Computed values

Crystal	Space group	Case	Functional	Remark	Result
Mg5Zn3O8	F222	neutral Mg vacancy (site 1 of 3), 32-atom cell	MS1	-	theoretical width of the largest electronic gap close to EF 2.828 eV; theoretical highest occupied to lowest unoccupied eigenvalue gap 0.000 eV
Fe7Co	R-3m	-	GGA-PBEsol	-	electronic mean free path λ at T = 300 K weighted by contribution to the current 10 nm; spin polarisation of the current towards the majority spin 7 %
HfZrGa	Fmmm	temperature: 300 K	r²SCAN	metallic, and in good metals electrons carry most of the heat; the lattice part leaves out scattering by electrons, so may be too high	a-axis phonon thermal conductivity κph 8.7 W/m-K; lattice contribution to the b-axis thermal conductivity 7.3 W/m-K; lattice thermal conductivity along the c axis 7.7 W/m-K
VMoF8	P21/c	-	r²SCAN+U+rVV10	-	mass density 3.91 g/cc; energy relative to the most stable decomposition products 47 meV atom⁻¹
C2H10Li2N2O8S2	C2/c	CB electrons	HSE06 with spin–orbit coupling	-	largest ratio of power factor to scattering time at 300 K 5.2 ×10¹⁰ W/(m K² s); largest ratio of power factor to scattering time at 600 K 13 ×10¹⁰ W/(m K² s); largest ratio of power factor to scattering time at 900 K 21 ×10¹⁰ W/(m K² s)
Ti2AlC (0001) (P63/mmc)/MgSe2 (100) (Pa-3)	-	-	r²SCAN+rVV10 with HSE06 band edges	this method failed a lab check: a barrier's change between two metals on one substrate	Ec − EF at the interface 0.762 eV; EF − Ev at the interface 1.90 eV
C20H16Cu2N4O21V8	P-1	-	r²SCAN+rVV10	-	closest H–C contact distance 1.08 Å; closest N–C contact distance 1.33 Å; closest V–O contact distance 1.59 Å; closest Cu–O contact distance 1.93 Å
ilmenite-type ZnTiO3	-	O vacancy defect	DD-RSH-CAM	further charges may be stable	trap level Et − Ev (2+/0) 4.20 eV; trap depth Ec − Et (2+/0) 1.86 eV; acceptor ionization energy (0/-) 4.37 eV
CsCl-type CdO	-	-	r²SCAN	-	CIE 1976 lightness 55; CIE 1976 a* coordinate 0.00; b* 1; chroma in the CIE L*a*b* colour space 1
YNi5P2	Immm	-	r²SCAN	-	magnetization M 0.10 μ_B/atom
LiBiI4	P2/m	-	r²SCAN+rVV10	-	energy cost of exfoliation per unit area (ΔE_exf) 11.8 meV/Å^2; energy cost per atom of exfoliating a layer 63 meV atom⁻¹; exfoliation energy from a more stable stacking 12.9 meV/Å^2
Na2MnGeSe4	I-4	-	r²SCAN+rVV10	-	average volume of sodium atoms by Bader partitioning 10.8 Å3; average volume of manganese atoms by Bader partitioning 15.4 Å3; average volume of germanium atoms by Bader partitioning 15.4 Å3; average volume of selenium atoms by Bader partitioning 39.4 Å3
CsCo2SbBr8	R-3	-	r²SCAN+U+rVV10	-	average volume of cesium atoms by Bader partitioning 39.1 Å3; average volume of cobalt atoms by Bader partitioning 14.1 Å3; average volume of antimony atoms by Bader partitioning 20.5 Å3; average volume of bromine atoms by Bader partitioning 36.7 Å3
L10 VRh	-	double counting: fixed, bands: pbesol, kelvin: 600	PBEsol+DMFT at 600 K with a fixed double counting, paramagnetic	-	DMFT-calculated electronic gap of the paramagnet 0.0 eV; correlation-induced mass enhancement calculated with DMFT 1.34; DMFT Sommerfeld coefficient per mole of formula units 7.2 mJ/(mol K²); largest long-time local moment (z component, paramagnetic DMFT) 0.35 μ_B; largest equal-time local moment along one axis in DMFT 1.91 μ_B
InMoO4F	C2/m	CB electrons	HSE06 with spin–orbit coupling	-	Seebeck coefficient S at T = 900 K and doping concentration 1e+18 cm⁻³ -773 uV/K; Seebeck coefficient S at T = 900 K and doping concentration 1e+19 cm⁻³ -575 uV/K; Seebeck coefficient S at T = 900 K and doping concentration 1e+20 cm⁻³ -376 uV/K; Seebeck coefficient S at T = 900 K and doping concentration 1e+21 cm⁻³ -175 uV/K
Co2Sc2O7	I41/a	-	r²SCAN+U	-	site-averaged Co spin moment (incl. induced contributions) 1 μ_B